Calculated properties

1. Ba3Hg4Te (R-3m): DFT (r2SCAN) net magnetic moment 0.00 μB/formula unit
2. trigonal Ba2SrAs2 (P-3m1): DFT (PBE) total spin moment 0.00 μB/formula unit
3. Ba7Cr(O2)8 (Cm): PBE0 (remark: the magnetic order is undecided) net moment per formula unit 4.00 μB
4. T′-La2PdO4 (I4/mmm): r²SCAN+rVV10 magnetic moment per formula unit 0.00 μB
5. ilmenite-type sodium manganese trichloride: PBEsol+U+SOC (remark: other calculations of this phase find no net moment) net magnetic moment 5.00 μB/formula unit
6. Mg2SnF6 (P-31m): hybrid DFT (HSE06) magnetic moment 0.00 μB/formula unit
7. rhombohedral LiZr2N3 (R3m): DFT (r2SCAN) total magnetic moment per formula unit 0.00 μB
8. orthorhombic Ga3BO6 (Pnma): r²SCAN+rVV10 total magnetic moment 0.00 μB/formula unit
9. orthorhombic CaPd3O6 (Cmmm): DFT (r2SCAN) total spin moment 0.00 μB per formula unit
10. rhombohedral TlGeI3 (R3m): DFT (r2SCAN) magnetic moment 0.00 μB/formula unit
11. Co5NiGe3Si3 (Imm2): DFT (PBEsol) (remark: another spin order may be lower) net moment 2.28 μB/formula unit
12. Cd3ZnTe4 (I-42m): r²SCAN+rVV10 magnetic moment 0.00 μB/formula unit
13. orthorhombic antiperovskite Ba3GeO: DFT (r2SCAN) magnetic moment 0.00 μB per formula unit
14. monoclinic FeCoPd4Ni10 (C2/m): HSE12s (remark: another spin order may be lower) net moment per formula unit 15.70 μB
15. orthorhombic Fe2Pd (Immm): DFT (r2SCAN) M_tot 6.38 μB per formula unit
16. orthorhombic Mn2SnO6 (Pnma): r²SCAN+U total spin moment 0.00 μB/formula unit
17. Ce2PtSi2 (C2/m): DFT (r2SCAN) magnetic moment 2.19 μB per formula unit
18. hexagonal FeCo4Ni (P6/mmm): DFT (PBEsol) (remark: another spin order may be lower) total magnetic moment 9.67 μB per formula unit
19. triclinic Ni4SiP7 (P1): DFT (r2SCAN) (remark: the magnetic order is undecided) total spin moment 0.83 μB/formula unit
20. rhombohedral K3NaVCl6 (R-3c): r²SCAN+U+rVV10 total magnetic moment 0.00 μB/formula unit
21. monoclinic W12Po2Se11S11 (Cm): r²SCAN+D4 magnetic moment 0.00 μB/formula unit
22. monoclinic Na3LiMo2O8 (C2/c): DFT (r2SCAN) net moment 0.00 μB/formula unit
23. trigonal Ti2MnF9 (P-3m1): hybrid DFT (HSE06) magnetic moment 6.0 μB/formula unit
24. Cs3HgI5 (I4/mcm): DFT (PBE) M_tot 0.00 μB per formula unit
25. hexagonal Y166 (P6/mmm): DFT (r2SCAN) (remark: the magnetic order is undecided) total spin moment per formula unit 20.81 μB
26. ScTi2Pt2In3 (Amm2): DFT (r2SCAN) total magnetic moment 0.00 μB/formula unit
27. monoclinic MnCoFe6Pd2Ni2 (Pm): hybrid DFT (HSE06) (remark: another spin order may be lower) total magnetic moment 25.89 μB/formula unit
28. FeHfO3 (R-3): DFT (r2SCAN) net moment 4.0 μB/formula unit
29. orthorhombic HfV2O6 (Pbcn): hybrid DFT (HSE06) (remark: the magnetic order is undecided) net moment per formula unit 2.00 μB
30. rhombohedral CoNi2Mn (R-3m): DFT (r2SCAN) (remark: another spin order may be lower) M_tot 6.89 μB per formula unit
31. cubic TiCoMoAl (F-43m): revTPSS (remark: doubtful: the cell isn't fully relaxed; another spin order may be lower) total magnetic moment per formula unit 2.94 μB
32. CsSiI3 (R3m): DFT (r2SCAN) net magnetic moment 0.00 μB/formula unit